DFT results

| Formula | Symmetry | Case | Theory | Remark | Result |
|---|---|---|---|---|---|
| Mg₈Y₃ | R-3m, No. 166 | - | DFT-r2SCAN | - | mean Bader basin volume (Y) 25.4 Å³; mean Bader basin volume (Mg) 24.0 Å³ |
| Cu2CdSiSTe2Se | Cm | +2.4% shear strain between [100] and [010] | PET-OMAD-S (machine-learned potential) | without LO-TO splitting | highest zone-center phonon frequency 428 cm⁻¹ |
| beta-gallium oxide | C2/m, No. 12 | carbon–carbon defect pair (CO–CO) | DFT-r2SCAN | - | metastable transition level above valence band (+3/+2) 0.14 eV; metastable transition level above valence band (+1/0) 2.08 eV; metastable transition level above valence band (0/-1) 2.05 eV |
| (NH4)7Li(NH3)(IO4)8 | P1 | - | HSE06+D3 | - | net magnetic moment 0.00 μB per atom |
| Rh2VSn | I4/mmm | - | DFT (LDA) | - | formation energy -0.41 eV per atom |
| (10-10)-oriented mercury polonide surface | P3₁21, No. 152 | 13.3-Å-thick slab | DFT-HSE06 | - | surface electron affinity 4.08 eV |
| AuPd₂Zr | I4/mmm, No. 139 | - | DFT-r2SCAN | - | electrons per atom (filled shells, Zr 4d) 2.9; band centre from the Fermi level (filled shells, Zr 4d) -3.05 eV; electrons per atom (filled shells, Pd 4d) 9.3; band centre from the Fermi level (filled shells, Pd 4d) -3.27 eV; electrons per atom (filled shells, Au 5d) 9.6; band centre from the Fermi level (filled shells, Au 5d) -5.27 eV |
| Mo₅V₃ | P4/mmm, No. 123 | -1.5% biaxial (001) strain at constant perpendicular cell length | DFT-r2SCAN | - | lowest optical phonon at the zone centre (negative if imaginary) 72.32 cm⁻¹ |